First-principles data

formula  space group  functional  result
monoclinic MgGe3O4  P2_1/m  WC  cell volume (16 atoms) 213.0 Å³
orthorhombic K4Ag2NbVS8  F222  SevenNet-l3i5 (machine-learned potential)  unit-cell volume (Z = 4) 1802 Å³
MgCdZnSe3  Imm2  GGA-PBEsol  unit-cell volume (12 atoms) 305.5 Å³
BaY2Si3O10  P21/m  r2SCAN meta-GGA  unit cell volume 434.9 Å³; number of atoms in the cell 32